Computed values

At the hybrid DFT (HSE06) level, Cu8GeS6 in Pmn21 shows a computed direct gap Eg^dir of 1.80 eV.

At the DFT (r2SCAN) level, SrCo2GeP in Cm shows a net spin moment of 0.15 μB/atom.

According to r2SCAN+rVV10, tetragonal Bi₂PdCa in No. 129 has an imaginary part of the interband dielectric function at 0.5 eV of 97, an imaginary part of the interband dielectric function at 0.75 eV of 71, an imaginary part of the interband dielectric function at 1 eV of 34, an imaginary part of the interband dielectric function at 1.25 eV of 23, an imaginary part of the interband dielectric function at 1.5 eV of 18 and an imaginary part of the interband dielectric function at 2 eV of 7.8.

According to DFT-PBEsol, trigonal Ge₃SeTe₂ in No. 156 has a V/N of 24.7 Å^3/atom.

At the DFT (r2SCAN) level, orthorhombic AlNi₅Mn₂ in No. 69 shows a magnitude of the Al quadrupole coupling constant of 0.950 MHz and a max. NQR freq. (Al) of 0.285 MHz.

At the DFT (r2SCAN) level, a carbon–nitrogen defect pair (Cᵢ–Nᵢ) in 4H-silicon carbide in No. 186 shows a metastable E(+/0) - E_VBM of 2.35 eV and a metastable E(0/-) - E_VBM of 2.16 eV.

At the r2SCAN+U level, trigonal Ni₄B₂S₆O₂₅ in No. 147 shows an ab-plane hole mass of 10 m_e and a hole effective mass along the c axis of 19 m_e.

At the DFT (r2SCAN) level, ZrPd8Sn2 in C2/m shows a Vzz(Zr) of -2.11 ×10²¹ V/m², a η of the EFG at Zr of 0.55, a magnitude of the Zr quadrupole coupling constant of 8.98 MHz, a max. NQR freq. (Zr) of 2.56 MHz, a Vzz(Sn) of 9.88 ×10²¹ V/m² and a η of the EFG at Sn of 0.82.

According to DFT (r2SCAN), Zr6Pd5Cu in P-1 has a net spin moment of 0.00 μB/atom.

According to DFT (r2SCAN), tetragonal SnZn₂Ag₅ in No. 139 has a bare conduction-electron plasma energy Ep of 7.36 eV, a minimum unscreened ħω_p over polarizations of 6.99 eV, a lowest bulk plasmon energy of 9.78 eV, a negative of the ratio of the real to the imaginary part of the permittivity at 633 nm of 1.9, a total solar absorptance of an opaque surface of 20 % and a T_lum (film thickness 10 nm) of 31 %.

According to PBEsol+DMFT at 600 K, hexagonal V₂Ti₃N₅ in No. 194 (double counting: following, bands: pbesol, kelvin: 600) has a minimum of the magnetic-ion character at the VBM and at the CBM (DMFT, 0 if gapless or if the gap is set by a wide band) of 0.00 %.

According to r2SCAN+rVV10, non-crystalline Si:H (93 at.% Si and 7 at.% H, density 2.188 g/cm³) (remark: a learned potential made the glass) has an E of 103.674 GPa, a mean bond distance of 2.365 Å, a formation energy per atom (E_form) of 0.260 eV atom⁻¹ and a mean normal stress (positive in compression) of -1.079 GPa.